DFT results

Formula & Space group & lab value & Theory & Remark & Result \\
\hline
La2Ru3CoIn4 & P-4m2, No. 115 & - & r²SCAN & - & density ρ 8.282 g/cm3; ⟨dNN⟩ 2.741 angstrom; unit-cell parameter a 4.702 angstrom; c-axis length 9.967 angstrom; avg. NN distance at the In site (5 neighbors) 2.634 angstrom \\
ZrSi2O6 & C2/c & - & r²SCAN & - & density ρ 3.50 g/cm3; signed distance to the hull of all other phases (positive above) 58 meV atom⁻¹; E_coh per atom 6.79 eV/atom \\
BiIn2Te4 & R-3m & - & optB86b-vdW & - & density ρ 7.00 g/cm3; signed distance to the hull of all other phases (positive above) 28 meV atom⁻¹; N(EF) 0.31 per eV per atom \\
Ag2In8As7Te3 & Cm, No. 8 & - & r²SCAN & - & density ρ 5.67 g/cm3; signed distance to the hull of all other phases (positive above) 37 meV atom⁻¹; E_coh per atom 2.92 eV/atom; N(EF) 0.20 per eV per atom \\
Be2B2O5 & Cm & - & r²SCAN & - & density ρ 3.04 g/cm3; signed distance to the hull of all other phases (positive above) 116 meV atom⁻¹; E_coh per atom 6.45 eV/atom \\
LiY3Te4 & I4/mmm, No. 139 & - & r2SCAN+rVV10 & - & density ρ 5.71 g/cm3; signed distance to the hull of all other phases (positive above) 7 meV atom⁻¹; E_coh per atom 4.64 eV/atom; N(EF) 0.38 per eV per atom \\
MnFe14Ge & Cmmm, No. 65 & - & r²SCAN & - & density ρ 7.92 g/cm3 \\
Rb2Al2Sb2O7 & P-3m1, No. 164 & - & r2SCAN+rVV10 & - & density ρ 4.19 g/cm3; signed distance to the hull of all other phases (positive above) -39 meV atom⁻¹; E_coh per atom 5.03 eV/atom \\
TiWN3 & P4/nmm, No. 129 & - & r²SCAN & - & density ρ 6.18 g/cm3; E_coh per atom 6.29 eV/atom; N(EF) 0.19 per eV per atom \\
Se-Sb-Si glass (12 at.% Sb and 9 at.% Si, balance Se) & - & - & a learned potential & the network and its density may be an artifact of the potential & density ρ 4.215 g/cm3; atom density 31.919 atoms/nm³ \\
Cu3SF & P-1, No. 2 & - & r2SCAN+rVV10 & - & density ρ 5.99 g/cm3; signed distance to the hull of all other phases (positive above) 67 meV atom⁻¹; E_coh per atom 3.89 eV/atom; N(EF) 0.23 per eV per atom \\
amorphous Si62Y27Ta11 oxide & - & - & a learned potential & - & density ρ 3.650 g/cm3; atom density 69.793 atoms/nm³; mean cationic coordination number 4.808 \\
Ce3NbO4S3 & Pbam & - & r²SCAN & - & density ρ 5.66 g/cm3 \\
Na2ThAu2Se4 & C2/m, No. 12 & - & r²SCAN & - & density ρ 7.390 g/cm3; ⟨dNN⟩ 2.755 angstrom; unit-cell parameter a 14.85 angstrom; b lattice parameter 4.183 angstrom; c-axis length 7.723 angstrom; angle β between the conventional lattice vectors a and c 112.3 degrees \\
D011 NiAl3 & - & density 3.95 g/cm³ (ε) & PBEsol & - & density ρ 4.04 g/cm3; signed distance to the hull of all other phases (positive above) -19 meV atom⁻¹; N(EF) 0.28 per eV per atom \\
YAu3O6 & C2/c, No. 15 & - & r²SCAN & - & density ρ 9.55 g/cm3; signed distance to the hull of all other phases (positive above) -9 meV atom⁻¹; E_coh per atom 4.26 eV/atom \\
HfTiCN & P-6m2, No. 187 & - & r²SCAN & - & density ρ 9.529 g/cm3; ⟨dNN⟩ 2.196 angstrom; unit-cell parameter a 3.095 angstrom; c-axis length 10.60 angstrom; avg. NN distance at the Ti site (6 neighbors) 2.184 angstrom \\
Mo2Ni3Ge & P63/mmc & - & r²SCAN & - & density ρ 9.81 g/cm3; signed distance to the hull of all other phases (positive above) -16 meV atom⁻¹; E_coh per atom 5.03 eV/atom; N(EF) 0.69 per eV per atom \\
Hg3Bi2P4 & Cm & - & r2SCAN+rVV10 & - & density ρ 8.47 g/cm3; signed distance to the hull of all other phases (positive above) 28 meV atom⁻¹; E_coh per atom 2.36 eV/atom; N(EF) 0.16 per eV per atom \\
Fe-Co-Zr glass (34 at.% Co and 12 at.% Zr, balance Fe) & - & - & r²SCAN & a learned potential made the glass; some cells are partly ordered & density ρ 7.88 g/cm3 \\
CuSbTeSe & R3m, No. 160 & - & PBEsol & - & density ρ 6.28 g/cm3; signed distance to the hull of all other phases (positive above) 61 meV atom⁻¹ \\
Co-Zr glass (16 at.% Zr, balance Co) & - & - & r²SCAN & a learned potential made the glass & density ρ 8.427 g/cm3; energy of formation -0.019 eV/atom \\
GaTi3O8 & P-1, No. 2 & - & r2SCAN+U & - & density ρ 4.57 g/cm3; signed distance to the hull of all other phases (positive above) 104 meV atom⁻¹ \\
silicon boron zirconium oxide glass (B/(Si+B+Zr) = 0.36, Zr/(Si+B+Zr) = 0.09) & - & - & r2SCAN+rVV10 & a learned potential made the glass & density ρ 2.30 g/cm3 \\